Calculated properties

At the hybrid DFT (HSE06) level, CuNi$_2$F$_6$ (C2/m) shows a highest Ni on-site moment magnitude within atom-centered spheres of 1.75 μ_B and a highest Cu on-site moment magnitude within atom-centered spheres of 0.84 μ_B. According to DFT (r2SCAN), Gd$_3$CuO$_6$ (P-1) has an elastic stiffness constant C$_{45}$ of 8.2 GPa, an elastic stiffness constant C$_{46}$ of -3.2 GPa and an elastic stiffness constant C$_{56}$ of -7.7 GPa.